Computed values

* La2NiRhO6 in P21/c: r2SCAN+U volume of the conventional unit cell 245.8 Å³, number of atoms in the cell 20, volume per atom 12.29 Å³
* TeSe11 in C2: rVV10 cell volume V (24 atoms) 659.5 Å³
* InTi₃Se₆ in P3̄m1: r2SCAN+rVV10 cell volume V (10 atoms) 223.9 Å³
* CaLa₄N₄ in I4/m: PBEsol unit cell volume (18 atoms) 354.4 Å³, volume per atom 19.69 Å³
* Hf₃Zr₃PtCu in R3: PET-OMat-S (machine-learned potential) volume of the conventional unit cell (hexagonal axes) 479.1 Å³, number of atoms in the cell 24, volume per atom 19.96 Å³
* dhcp magnesium metal: PBEsol unit cell volume 90.27 Å³, number of atoms in the cell 4
* SrIr₂O₆ in P3̄1m: r²SCAN unit cell volume (9 atoms) 126.5 Å³, volume per atom 14.05 Å³
* MoAlSi in Fdd2: r²SCAN unit cell volume 340.1 Å³, number of atoms in the cell 24
* TaWTeSe3 in Pm: r2SCAN+rVV10 volume of the unit cell (Z = 1) 136.5 Å³
* RbSmO₂ in R3̄m: r²SCAN unit cell volume (hexagonal axes, Z = 3) 217.9 Å³, volume per atom 18.16 Å³
* gallium oxychloride in P2₁/m: r2SCAN+D3(BJ) cell volume (Z = 2) 109.1 Å³
* Fe₆CoNi in P4/mmm: EAM (force field) unit cell volume 92.93 Å³, number of formula units Z 1
* Na₅UO₂(HSO₄)(SO₄)₃·H₂O in P1̄: r²SCAN cell volume (64 atoms) 791.7 Å³
* 1T-niobium ditelluride in P3̄m1: vdW-DF3-opt2 unit cell volume (Z = 1) 78.81 Å³
* Sn₃Ge₃C₂ in R3m: PET-MAD-S 1.6 (machine-learned potential) cell volume V (hexagonal axes, 24 atoms) 467.8 Å³
* PbV₂O₇ in R3̄: r2SCAN+U volume of the unit cell (hexagonal axes) 529.5 Å³, number of atoms in the cell 30
* TiIr₂In in I4/mmm: PBEsol volume of the conventional unit cell 123.6 Å³, number of atoms in the cell 8
* Ag₂InGaSe₄ in I4̄2m: HSE06 conventional cell volume 425.7 Å³, number of formula units Z 2
* Nb₂MoO₈ in P1: r2SCANh cell volume V 153.6 Å³, number of formula units Z 1
* Li₄Mn₃Sn₂O₉ in P6₃cm: r2SCAN+U volume of the conventional unit cell 395.3 Å³, number of formula units Z 2, volume per atom 10.98 Å³
* Sc4Ni4Ga3Si in P2/m: PBEsol unit cell volume (Z = 1) 174.1 Å³
* LiCaN in F4̄3m: r²SCAN unit cell volume 167.5 Å³, number of formula units Z 4
* Sc4Zn3Al in R-3m: r²SCAN conventional cell volume (hexagonal axes, 24 atoms) 448.8 Å³
* Co5CuTi6 in Cmmm: SevenNet-0 (machine-learned potential) conventional cell volume 320.0 Å³, number of formula units Z 2
* C₁₃H₁₃BrN₂O₃ in P1̄: r2SCAN+rVV10 volume of the conventional unit cell (Z = 2) 621.4 Å³, volume per atom 9.710 Å³
* Zr₃As in Pm3̄n: PBEsol volume of the unit cell (Z = 2) 156.7 Å³
* Mg₃Cu₂Se₅ in R3̄m: r²SCAN volume of the unit cell (hexagonal axes) 573.5 Å³, number of atoms in the cell 30
* LiIn in Pm3̄m: PET-OMat-S (machine-learned potential) unit cell volume (Z = 1) 39.52 Å³
* AgBe₂InTe₄ in I4̄: r2SCAN+rVV10 conventional cell volume 435.8 Å³, number of formula units Z 2, volume per atom 27.24 Å³
* Cd3ZnTe2S2 in Cmm2: PBEsol cell volume 442.5 Å³, number of formula units Z 2, volume per atom 27.66 Å³
* double perovskite BYNO: r2SCANh volume of the unit cell (Z = 4) 601.6 Å³, volume per atom 15.04 Å³
* FeC6N2H4Br2 in Pmc21: r2SCAN+rVV10 unit-cell volume (Z = 2) 427.8 Å³, volume per atom 14.26 Å³